Calculated properties

At the HSE06 level, GeAs3 [#166] shows a computed E_g of 0.0 eV.
At the r2SCAN with HSE06 band edges level, a Li atom occupying a Hg lattice site (LiHg) in Ag4HgGe2S7 [#9] shows an acceptor ionization energy (0/-1) of 0.09 eV and a transition level ε(0/-1) measured down from the CBM of 1.53 eV.
According to r²SCAN, Ca2Ga3Ge [#8] has an average Bader charge of Ca of 1.33 e, an average Bader charge of Ga of -0.53 e and an average Bader charge of Ge of -1.07 e.
According to r²SCAN, Ta3W [#223] has a D(E) averaged from about 0.2 eV below to about 0.2 eV above E_F of 1.085 states/eV per atom.
According to B1WC, MgPb4S5 [R3m] has a computed E_g of 1.5 eV.
According to r2SCAN+rVV10, double perovskite Nd2MgTiO6 has a crystallographic density D_x of 6.42 g/cm3 and an energy relative to competing phases of -47 meV per atom.
According to r2SCAN+SOC, AgIn3Te4 [P-4m2] has an energy separation of the spin-split valence bands of 7 meV, a coefficient α of the SOC-induced valence-band spin splitting of 0.23 eV Å, a spin-orbit-induced spin splitting in the conduction band of 0.00 meV and a CB spin-splitting coefficient α of 0.27 eV Å.
At the r2SCAN+rVV10 level, P42/mnm MgH2(110) on C2/m Ga2O3(100) shows an ideal work of separation (W_sep) of 0.740 J/m², a d_min (film–substrate) of 1.65 Å and an interface dipole potential step ΔV of 0.459 eV.
At the r2SCAN with HSE06 band edges level, an O atom occupying a Te lattice site (OTe) in wurtzite BeTe (in the growth regime where the defect forms most readily) shows an E_f(q = 0, E_F = E_VBM) of 2.91 eV, an E_f(q = -1, E_F = E_VBM) of 5.25 eV and an E_f(q = -2, E_F = E_VBM) of 6.42 eV.
According to the study of a defect in DD-RSH-CAM (with r2SCAN's lattice and size correction), a H interstitial (H_i) in ordered Hg0.2Zn0.8Te [#82] has a donor ionisation energy E_C − E_D calculated with DD-RSH-CAM of 0.79 eV, a DD-RSH-CAM acceptor ionisation energy of the defect, measured from the valence band edge of 1.33 eV, a deepest defect level from the nearest band edge (DD-RSH-CAM) of 0.79 eV and a DD-RSH-CAM defect formation energy of the +1 hydrogen interstitial at the valence band edge (relative to gaseous H2) of 1.01 eV.
At the r²SCAN level, MnAgAu2 [#225] shows a net magnetization of 0.0 Bohr magnetons per atom.
At the r2SCAN+rVV10 shifted to the HSE06 gap level, C11H10ClNO2S [#2] shows a n_∞ of 1.75, a high-frequency relative permittivity of 3.07, a n(589 nm) of 1.79, a Δn(λ → ∞) of 0.324, a birefringence at 589 nm of 0.357 and a ν_d of 27.
According to r²SCAN, MgMnAu2 [#123] has a reflectance (λ = 450 nm) of 64 %, a reflectance (λ = 550 nm) of 73 %, a reflectance (λ = 633 nm) of 71 % and a reflectance (λ = 650 nm) of 71 %.
At the r2SCAN+rVV10 level, the (111) surface of Sc2OsZn [Fm-3m] shows a work function Φ of 3.4 eV.
According to r2SCAN+U, RbNa2PuI6 [#146] has a net magnetization of 0.5 Bohr magnetons per atom.
At the GGA-PBEsol level, ordered Hf0.5Zr0.5Nb2N [#11] (superlattice, 2/2 stacking) shows a cell volume per atom of 15 Å³/atom.
According to r2SCAN+rVV10, Ag(NH3)CN [Pbcm] has a shear modulus of elasticity of 7.4 GPa, an elastic modulus of 20.1 GPa, a Poisson ratio (ν) of 0.35, a crystallographic density D_x of 3.37 g/cm3, a bulk modulus of 19.9 GPa and a Ranganathan–Ostoja-Starzewski anisotropy index of 2.2.
According to r²SCAN, Sr2Ir2Cu [#71] has a bulk modulus B of 89 GPa.
According to vdW-DF2, MnPd2PtO6 [Cmmm] has a net magnetization of 0.4 Bohr magnetons per atom.
At the r²SCAN level, Sr3ZnIrO6 [#15] shows a shear modulus of elasticity of 50.5 GPa, an elastic modulus of 133 GPa, a Poisson ratio (ν) of 0.31, a crystallographic density D_x of 6.83 g/cm3, a bulk modulus of 118 GPa and a Ranganathan–Ostoja-Starzewski anisotropy index of 0.58.
At the PBE0+SOC level, CdIn4P4Se [#160] shows a computed minimum vertical band gap of 1.813 eV.
According to r²SCAN, TiPd8Sb2 [#12] has a density of states at the Fermi level of 0.34 per eV per atom.
According to r2SCAN+U, Cs2UTeI5 [I4mm] has an electron effective mass of 4.70 m_0.
According to r2SCAN+U+rVV10, RbFe2Br6 [#5] has a first-neighbor distance r(Fe–Br) of 2.31 Å and a first-neighbor distance r(Rb–Br) of 3.37 Å.
At the r²SCAN level, Tl4V2O7 [#164] shows a B/G of 2.56, a longitudinal acoustic velocity of 2.78 km s⁻¹, a S-wave velocity V_S of 1.41 km s⁻¹, an average sound velocity of 1.58 km s⁻¹, a Debye characteristic temperature of 179 K and a minimum lattice thermal conductivity κ_min of 0.45 W/mK.
At the r2SCAN+SOC level, Nb2Co2GaBi [I-42d] shows an energy separation of the spin-split valence bands of 0.00 meV, a spin-orbit-induced spin splitting in the conduction band of 0.00 meV and a CB spin-splitting coefficient α of 0.11 eV Å.
At the r²SCAN level, the Bi_In–In_Bi double antisite in Bi3In5S12 [#12] (charge: 0) shows an E_f (close antisite pair) of 0.70 eV.
At the HSE06 level, NiPtTeO6 [#102] shows a largest magnitude of the magnetisation integrated over one Ni-centred atomic sphere of 1.70 μB.
According to GGA-PBEsol, ordered Ti2.5Hf0.5Sb [#115] has a cell volume per atom of 18 Å³/atom.
At the r2SCAN+rVV10 level, KVMoO6 [#160] shows a cell volume per atom of 13 Å³/atom.
According to r2SCAN+rVV10, Cd4GeSe6 [#9] has an electric field gradient V_zz at Ge of -1.67 ×10²¹ V/m², an asymmetry parameter of the electric field gradient at Ge of 0.99, a Ge quadrupolar coupling constant C_Q (absolute value) of 7.90 MHz and a Ge NQR frequency ν_NQR (highest line) of 1.21 MHz.
At the r²SCAN level, Ca3Fe2Re2O12 [#1] shows a highest magnetic moment on any atom of 3.71 μB, a spontaneous magnetization of 0.42 T, an abs((N_↑ − N_↓)/(N_↑ + N_↓)) at E_F of 100 % and a min(E_non-FM) − E_FM of 16 meV per magnetic atom.